Within r2SCAN+rVV10, TlGeI2Br (space group I4cm) is found to have an E above hull of 55 meV atom⁻¹, a cohesive energy per atom of 2.68 eV/atom, a mass per unit volume of 5.54 g cm⁻³ and a formation energy with SOC of -0.472 eV/atom.